Calculated properties

We ran PET-OMat-S (machine-learned potential) on wurtzite ZnS (P63mc) (+4.5% shear strain between [0001] and [11-20]) and found that its directionally averaged lattice thermal conductivity κL at 300 K is 30.17 W/mK, its lattice contribution to the thermal conductivity normal to the c axis at 300 K is 30.21 W/mK, its κL along the c axis at 300 K is 30.09 W/mK and its direction-averaged lattice contribution to the thermal conductivity at 300 K with every element isotopically pure is 32.73 W/mK. Experiment gives unstrained ZnS (cubic, F-43m) a thermal conductivity of 0.27 W/(cm K) (300 K). Experiment gives unstrained ZnS (phase not stated) a thermal conductivity of 0.26 W/(cm K) (300 K). Experiment gives unstrained ZnS (wurtzite, P63mc) a thermal conductivity of 27 W/(m K) (in the basal plane).
We ran PET-OMat-S (machine-learned potential) on BeO (F-43m) and found that its directionally averaged lattice thermal conductivity κL at 300 K is 358.2 W/mK and its direction-averaged lattice contribution to the thermal conductivity at 300 K with every element isotopically pure is 367.5 W/mK. When BeO (P63mc) is measured, the thermal conductivity is 2.2 W/(cm K) (ceramic, 99.5% BeO).